Calculated properties

hybrid DFT (HSE06) gives a (001)-oriented surface of NaAu(CN3S2)2·3H2O (space group P-1, triclinic) (outermost layer H, subsurface O, from the bulk band edges) a CBM depth below vacuum of 2.45 eV.